Computed values

At the r2SCAN+rVV10, against HSE06's band edges level, N on the O site in α-PbO2-type SnO2 (space group No. 60) shows a donor ionization energy of 1.84 eV, a dopant acceptor ionization energy E_A − E_V of 2.90 eV and a deepest defect energy level (above the VBM or below the CBM, whichever is closer) of 1.37 eV. According to a hydrogen-like model (on r2SCAN's band mass), an interstitial Na atom in Ga6Ca5O14 (space group No. 36) (remark: a hydrogen-like estimate) has a donor ionization energy of 0.05 eV and a deepest defect energy level (above the VBM or below the CBM, whichever is closer) of 0.05 eV. According to r2SCAN, against HSE06's band edges, Na on the Mg site in MgC2 (space group No. 136) has a donor ionization energy of 0.80 eV, a deepest defect energy level (above the VBM or below the CBM, whichever is closer) of 0.80 eV and an acceptor level position above E_v of 2.97 eV. At the r2SCAN, against HSE06's band edges level, interstitial Ag in 2H-SiC (space group P63mc) shows a donor ionization energy of 0.79 eV, an acceptor level position above E_v of 2.68 eV and a deepest defect energy level (above the VBM or below the CBM, whichever is closer) of 0.79 eV. At the r2SCAN, against HSE06's band edges level, an interstitial C atom in TaBiO4 (space group No. 2) shows a donor ionization energy of 1.41 eV, an acceptor level position above E_v of 2.77 eV and a deepest defect energy level (above the VBM or below the CBM, whichever is closer) of 1.59 eV.